Calculated properties

r²SCAN with HSE06 band edges run on cubic O3Sc2, point defect Sc_i, under the most favorable growth conditions for the defect finished: E_form at the VBM (q = +3) = -9.10 eV, E_form at the VBM (q = +2) = -5.30 eV, E_form at the VBM (q = 0) = 4.21 eV, E_form at the VBM (q = -1) = 9.43 eV
r²SCAN with HSE06 band edges run on HfZrO4 (P21), Y on Zr's site, in the growth that favours it most finished: E_form at the VBM (q = +1) = 1.28 eV, E_form at the VBM (q = 0) = 1.77 eV, E_form at the VBM (q = -1) = 2.53 eV
r²SCAN+rVV10 with HSE06 band edges run on rhombohedral BiI3, point defect Bi_i, host decomposition products as atomic reservoirs (remark: further charges may be stable) finished: E_form at the VBM (q = +3) = -3.81 eV, E_form at the VBM (q = +2) = -1.88 eV, E_form at the VBM (q = +1) = 0.07 eV, E_form at the VBM (q = 0) = 1.88 eV, E_form at the VBM (q = -1) = 3.41 eV
r²SCAN with HSE06 band edges run on CaAl4O7 (C2/c), interstitial H, in the growth that favours it most finished: E_form at the VBM (q = +1) = -1.61 eV, E_form at the VBM (q = 0) = 3.09 eV, E_form at the VBM (q = -1) = 6.32 eV
r²SCAN+rVV10 with HSE06 band edges run on AgCuAl2Te4 (I-42m), Si on Al's site, in the growth that favours it most finished: E_form at the VBM (q = +1) = 0.20 eV, E_form at the VBM (q = 0) = 1.09 eV, E_form at the VBM (q = -1) = 2.24 eV
r²SCAN+rVV10 with HSE06 band edges run on cubic K3Sb (Fm-3m), Sr on K's site, site 8c at 0.25 0.25 0.25, in the growth that favours it most finished: E_form at the VBM (q = +1) = -0.96 eV, E_form at the VBM (q = 0) = 0.49 eV
r²SCAN+rVV10 with HSE06 band edges run on tetragonal Au2S2Sr (I4_1/amd), point defect Cl_S, under the most favorable growth conditions for the defect finished: E_form at the VBM (q = +1) = 1.08 eV, E_form at the VBM (q = -1) = 3.44 eV
r²SCAN+rVV10 with HSE06 band edges run on hexagonal CuLa3Se7Si (P6_3), point defect Mg_La, under the most favorable growth conditions for the defect (remark: further charges may be stable) finished: E_form at the VBM (q = 0) = 1.46 eV, E_form at the VBM (q = -1) = 1.88 eV
r²SCAN with HSE06 band edges run on chalcopyrite AsGa2P, point defect Si_Ga, under the most favorable growth conditions for the defect (remark: further charges may be stable) finished: E_form at the VBM (q = +1) = -0.56 eV, E_form at the VBM (q = -1) = 3.38 eV
r²SCAN with HSE06 band edges run on triclinic Ga3N3OZn (P1), point defect V_Zn, Wyckoff 1a, (x, y, z) = (0.16, 0.82, 0.25), μi fixed by the compound's decomposition products finished: E_form at the VBM (q = +2) = 3.51 eV, E_form at the VBM (q = -1) = 5.49 eV, E_form at the VBM (q = -2) = 7.32 eV
r²SCAN with HSE06 band edges run on monoclinic AsCd2P3Si2 (C2), point defect V_P, Wyckoff 4c, x = 0.25, y = 0.24, z = 0.3, in the chemical potential limit that most favors the defect (remark: further charges may be stable) finished: E_form at the VBM (q = +3) = 1.34 eV, E_form at the VBM (q = +2) = 1.48 eV, E_form at the VBM (q = +1) = 1.54 eV, E_form at the VBM (q = 0) = 2.34 eV, E_form at the VBM (q = -1) = 3.32 eV, E_form at the VBM (q = -2) = 5.26 eV
r²SCAN with HSE06 band edges run on celestine (SrSO4) (Pnma), Cl on O's site, site 4c at 0.2 0.25 0.54, in the growth that favours it most finished: E_form at the VBM (q = +1) = -0.95 eV, E_form at the VBM (q = 0) = 2.47 eV, E_form at the VBM (q = -1) = 6.38 eV
r²SCAN with HSE06 band edges run on orthorhombic BaN2Si (Cmce), point defect S_N, 8f site at (0, 0.1, 0.42), most favorable growth conditions for the defect (remark: further charges may be stable) finished: E_form at the VBM (q = -1) = 7.86 eV
r²SCAN with HSE06 band edges run on monoclinic B4Ba2O11Sc2 (C2/c), point defect Mg_Sc, Wyckoff site 4a, (x, y, z) = (0, 0, 0), atomic chemical potentials minimizing the defect formation energy (remark: further charges may be stable) finished: E_form at the VBM (q = 0) = 1.00 eV, E_form at the VBM (q = -1) = 2.35 eV
r²SCAN+rVV10 with HSE06 band edges run on orthorhombic Al2Se4Sr (Cccm), point defect H_i, under the most favorable growth conditions for the defect finished: E_form at the VBM (q = +1) = 0.38 eV, E_form at the VBM (q = -1) = 4.43 eV
r²SCAN+rVV10 with HSE06 band edges run on orthorhombic AsIn4P3 (Amm2), point defect S_P, Wyckoff position 4d (0, 0.25, 0.62), growth conditions most favorable for the defect finished: E_form at the VBM (q = +1) = -0.60 eV, E_form at the VBM (q = 0) = 0.49 eV